At the r²SCAN level, beta-LiAsSe2 shows a largest shear thickness coupling k2 of 4.2 %, a largest clamped film e31f of 0.28 C/m² and a largest harvesting figure of 0.51 GPa.

At the r²SCAN+rVV10 with HSE06 band edges level, a H interstitial (H_i) in MgZnSe2 in Pmc21 (in the growth limit that most favours this defect) shows a formation energy with Fermi level at valence band top (charge +1) of 0.45 eV and a formation energy with Fermi level at valence band top (charge -1) of 3.91 eV.

According to HSE, the Sc-Sc pair (ScHf–ScHf) in monoclinic HfO2 in P21/c (remark: the host may rearrange around Sc_Hf–Sc_Hf(+1); the host may rearrange around Sc_Hf(+1)) has a binding energy (positive if they attract) (Sc_Hf(0) + Sc_Hf(+1) → Sc_Hf–Sc_Hf(+1)) of 1.41 eV.

According to r²SCAN with HSE06 band edges, a F atom occupying an O lattice site (F_O) in Ta9VO25 in I-4 (Wyckoff position 8g (0.18, 0.78, 0.01)) (remark: further charges may be stable) has a transition level above valence band (+1/0) of 3.23 eV and a transition level below conduction band (+1/0) of 0.82 eV.

According to r²SCAN+rVV10 shifted to the HSE06 gap, Rb2ZnSbH in P21/m has a calculated onset above band gap of 0.08 eV, an onset of direct absorption at 10 per μm of 2.41 eV, a direct absorption at 589 nm of 0.00 per μm and an efficiency of an ideal solar cell 0.5 μm thick by direct absorption of 15.7 %.

At the r²SCAN+rVV10 level, cubic ScB12 (111)/cubic CoAl (111) shows a shortest distance across of 1.94 Å.

According to optB86b-vdW, a Re atom occupying a Si lattice site (ReSi) in akimotoite (MgSiO3) (1/8 substitution) has a net spin moment of the cell of 3 μB and a largest spin moment on one atom of 2.356 μB.

At the evGW@r²SCAN level, Sn2BiNbO6 in R3 (uniaxially strained by +1.5% along [11-20]) shows a calculated band gap of 3.54 eV.

At the r²SCAN+rVV10 level, a (012)-oriented surface of As4S5 in P21/m shows a surface energy of 0.19 J/m².

According to r²SCAN, La3MgIr in P-1 has a states at Fermi level with spin-orbit coupling of 0.86 per eV per atom and a cohesive energy with spin-orbit coupling of 4.35 eV/atom.

According to r²SCAN+U, MnInO3 in P-1 has an elastic constant (C44) of 67.1 GPa, an elastic constant (C55) of 84.1 GPa, an elastic constant (C66) of 79.1 GPa, an elastic constant (C14) of -1.2 GPa, an elastic constant (C15) of -8.9 GPa and an elastic constant (C16) of 26.1 GPa.

According to vdW-DF3-opt2, a sheet of Hf3Te2 in I4/mmm (2 layers) has a cleavage energy of 0.50 J/m².

According to r²SCAN, Sc5CuZn4 in P4/mmm has a bulk modulus of 85 GPa.

According to r²SCAN, a self-trapped hole polaron in RbCu2VS4 in Ama2 (remark: no self-trapped carrier was found) has a trapping energy of 0.00 eV.

According to r²SCAN, KSr4Sb3O12 in Im-3m has an electron density of states mass of 0.41 m_e, an effective density of conduction states at 300 K of 6.5e+18 per cm³, a distance to the next conduction band of 2.52 eV, a hole mass of 2.2 m_e, a hole density of states mass of 6.3 m_e and an effective density of valence states at 300 K of 4e+20 per cm³.

According to HSE, NiGaTeO6 in P-31c has an electronic permittivity of 12.7, a refractive index of 3.57, a birefringence of 2.169, a reflectance below the gap of 0.316 and an electronic polarisability of 18.2 Å³ per formula unit.

According to r²SCAN, Hf4C2As in Cmcm has a states at Fermi level with spin-orbit coupling of 0.26 per eV per atom.

According to r²SCAN shifted to the HSE06 gap with spin–orbit coupling, NaPbScCl6 in P-31c has a refractive index at 589 nm (across c) of 1.94 and a refractive index at 589 nm (along c) of 1.85.

According to r²SCAN+rVV10, a (112)-oriented surface of Ag2CdSnSe2S2 in Fmm2 (Ag2CdSnSe2S2 termination above Ag2CdSnSe2S2, from the bulk band edges) has a surface ionization energy of 5.78 eV.

According to r²SCAN+rVV10, Ho2GaSb4 in P-4m2 has an energy of the cheapest swap of two unlike atoms of 1.08 eV.

According to r²SCAN, Ca2MgWO6 in P21/c has an energy of formation of -3.04 eV per atom.

At the r²SCAN level, Fe3SnGe in R-3m shows a rms displacement along one axis at 0 K (Fe) of 0.042 Å, a rms displacement along one axis at 0 K (Sn) of 0.036 Å and a rms displacement along one axis at 0 K (Ge) of 0.041 Å.

According to r²SCAN+U, a disordered solid solution of (FexGa1−x)2O3 (x = 0.875) in R-3c has a mean nearest neighbour distances (Fe–O) of 2.03 Å and a mean nearest neighbour distances (Ga–O) of 2.01 Å.

According to r²SCAN, a (010)-oriented surface of La3Au4Al2 in C2/m (La3Au4Al2 termination above La3Au4Al2) has an outer atoms move out from slab middle (Au) of -0.12 Å and an outer atoms move out from slab middle (Al) of 0.12 Å.